Simulation summary

r2SCAN+D4 gives Mg₂SiTe₄ (I4̄2m) a frequency of the lowest Γ-point optical mode (negative values denote imaginary frequencies) of 47.84 cm⁻¹, a relative permittivity εr (electronic contribution, averaged over directions) of 5.818, an isotropically averaged refractive index n(λ → ∞) of 2.412 and a ne − no of 0.006. DFT (r2SCAN) gives CaSrGe₂TeS₃ (Pm) a frequency of the lowest Γ-point optical mode (negative values denote imaginary frequencies) of 22.58 cm⁻¹. hybrid DFT (HSE06) gives TiPt5 (Cmmm) a frequency of the lowest Γ-point optical mode (negative values denote imaginary frequencies) of 95.11 cm⁻¹. SevenNet-0 (machine-learned potential) predicts that IrCoLaGe₂ (I4̄m2) has a frequency of the lowest Γ-point optical mode (negative values denote imaginary frequencies) of 62.59 cm⁻¹. hybrid DFT (HSE06) gives NiTa (P4/nmm) (biaxial ε∥ = -0.75%, (001) plane) a frequency of the lowest Γ-point optical mode (negative values denote imaginary frequencies) of 146.1 cm⁻¹. PET-OMat-S (machine-learned potential) predicts that AgNiTi₂ (P4mm) has a frequency of the lowest Γ-point optical mode (negative values denote imaginary frequencies) of 132.2 cm⁻¹. DFT-PBEsol gives AlInZn₃ (P6₃mc) a frequency of the lowest Γ-point optical mode (negative values denote imaginary frequencies) of 11.86 cm⁻¹. PET-OMAD-S (machine-learned potential) gives Nb₂HfSi₂C₅ (R3m) a frequency of the lowest Γ-point optical mode (negative values denote imaginary frequencies) of 47.66 cm⁻¹. hybrid DFT (HSE06) gives ScSbNi₂O₆ (R3) (remark: not the ground state) a frequency of the lowest Γ-point optical mode (negative values denote imaginary frequencies) of 178.3 cm⁻¹. DFT (r2SCAN) predicts that SnAg₅ (R32) (biaxially strained by +3.6% in the (101̄0) plane, cell otherwise fixed) has a frequency of the lowest Γ-point optical mode (negative values denote imaginary frequencies) of 47.47 cm⁻¹. PET-OMAD-S (machine-learned potential) predicts that Zn₄PdHf (P4/mmm) has a frequency of the lowest Γ-point optical mode (negative values denote imaginary frequencies) of 76.21 cm⁻¹. DFT-PBEsol predicts that AlRuNi2C (P4/mmm) has a frequency of the lowest Γ-point optical mode (negative values denote imaginary frequencies) of 114.9 cm⁻¹.